First-principles data

Mo2Si2O7 (P21/c) was studied in r²SCAN+U, where its volume of the conventional unit cell (Z = 4) equals 497.2 Å³.
Ta3Nb2Pt (Cmmm) was studied in r²SCAN, where its cell volume V equals 208.6 Å³ and its number of atoms in the cell equals 12.
Within MACE-MPA-0+D3(BJ) (machine-learned potential), dipotassium peroxide (KO) (P-6m2) is found to have a cell volume of 73.50 Å³ and a number of atoms in the cell of 4.
strontium scandate (SrSc2O4) (Ama2) was studied in GGA-PBEsol, where its volume of the unit cell equals 468.3 Å³ and its number of atoms in the cell equals 28.
ZnTl2Br4 (P42/mcm) was studied in r²SCAN+rVV10, where its conventional cell volume equals 432.9 Å³ and its number of formula units Z equals 2.
Bi2Cd2Ra (P-3m1) was studied in HSE, where its unit-cell volume equals 180.6 Å³, its number of atoms in the cell equals 5 and its volume per atom equals 36.13 Å³.
Within HSE, HfTiNbAu (P4mm) is found to have a volume of the conventional unit cell (Z = 1) of 73.22 Å³.
Within r²SCAN, ottemannite ditin trisulfide (Pnma) is found to have a cell volume V of 497.0 Å³ and a number of formula units Z of 4.
Within HSE, CaScTiO4F (Pnma) is found to have a unit cell volume (Z = 4) of 408.6 Å³.
Within GGA-PBE, Ni13Er4C4 (Cmmm) is found to have a unit cell volume (42 atoms) of 534.7 Å³.
C7H9NO (Pc) was studied in r²SCAN+rVV10, where its conventional cell volume (36 atoms) equals 303.5 Å³.
Within mBEEF, CaRb2Cl2Br2 (I4/mmm) is found to have a unit-cell volume of 509.1 Å³ and a number of formula units Z of 2.
ZnHgCd2Se4 (Pmm2) was studied in PBEsol+D3(BJ), where its unit cell volume (8 atoms) equals 210.7 Å³.
Within PET-OMat-S (machine-learned potential), Fe4ScSi2 (P42/mnm) is found to have a volume of the unit cell (Z = 2) of 175.6 Å³.
Zn4P6N12S (I-43m) was studied in r²SCAN, where its cell volume V equals 546.5 Å³ and its number of formula units Z equals 2.
Hg3CdSe2Te2 (Pm) was studied in Stillinger-Weber (force field), where its volume of the conventional unit cell equals 246.0 Å³ and its number of atoms in the cell equals 8.